Calculated properties

Compound, Symmetry, System, Method, Remark, Result
RhSi3As2, P1, -, r²SCAN, -, r2SCAN band gap without spin-orbit coupling 0.56 eV
Al8GaAu4La, I4/mmm, -, r²SCAN, -, total DOS at the Fermi energy calculated with SOC 0.27 per eV per atom
PdNiGe, P4/nmm, -, HSE, -, computed bandgap 0.00 eV
cubic perovskite ZrBaO3, -, "ion: H, by: interstitial, directions: 1", "HSE06 (on a learned potential's structures, which DFT didn't relax again where its forces were small, with any size correction from that potential's own relaxations, and in HSE06's lattice)", -, "E_m (H_i, lowest-barrier path, HSE06) 0.39 eV"
Ta2Bi4O11, P-1, Ta interstitial, r²SCAN with HSE06 band edges, further charges may be stable, (5+/4+) level relative to the valence band maximum 2.46 eV; (5+/4+) level's depth below the conduction band minimum 1.59 eV; (4+/3+) level relative to the valence band maximum 2.53 eV; (4+/3+) level's depth below the conduction band minimum 1.52 eV; (3+/+) level relative to the valence band maximum 3.15 eV; (3+/+) level's depth below the conduction band minimum 0.91 eV
NiReB2, Amm2, -, MACE-MPA-0 (machine-learned potential), doubtful: it relaxed to a cell whose proportions differ from the given one's by over 8%, cell volume per atom 9.0 Å³/atom
K2NiF4-type Ca2SiO4, -, -, r²SCAN, -, magnetic moment 0.00 Bohr magnetons per atom
Sr3AgSn3, C2/m, -, r²SCAN, -, "Ag 4d orbital occupancy per atom 9.8; silver 4d band centre (filled states only, Fermi level at zero) -4.77 eV; Sn 5s orbital occupancy per atom 1.6; tin 5s band centre (filled states only, Fermi level at zero) -7.14 eV; Sn 5p orbital occupancy per atom 3.6; tin 5p band centre (filled states only, Fermi level at zero) -1.75 eV"
ZnCo2Nb2, P4/mbm, -, r²SCAN, -, maximum spin moment within an atomic sphere 0.86 μ_B; average spin splitting in the highest 1 eV of occupied states 0.056 eV; mean spin-splitting energy over the first 1 eV of the unoccupied bands 0.089 eV; maximum spin polarisation of the current 12 %
(010)-oriented C26H22Bi2Br6S4 surface, P-1, "H termination above H, C, H, H, CHS, 2 C (out of C2Br) and C, from the bulk band edges", HSE, -, surface electron affinity 2.67 eV
Cu4Mg8Y, I4/mmm, -, r²SCAN, -, ρλ along the worst axis 15.1 ×10⁻¹⁶ Ω m²
Pt3Rh2V3, Immm, -, r²SCAN, -, V 3d PDOS at E_F (states/eV/V atom) 0.98; Rh 4d PDOS at E_F (states/eV/Rh atom) 0.46; Pt 5d PDOS at E_F (states/eV/Pt atom) 0.27
Hg3Y, P6_3/mmc, -, r²SCAN, -, perceptual lightness L* 84; color coordinate a* 3; CIE b* 5; colour coordinate C* (CIELAB) 6
ZnPd6Ba2P, R-3m, -, r²SCAN, -, real part of the dielectric function at 633 nm 1.9; dielectric loss factor ε″ at 633 nm wavelength 19
Y3RuAl3Sn2, P-62m, on the lattice of Sc3RuAl3Sn2, HSE, -, density of states within about 0.2 eV of the Fermi energy 0.241 states/eV per atom
CoRe2O8, P-3m1, -, r²SCAN+U+rVV10, -, electron band mass 6.30 m0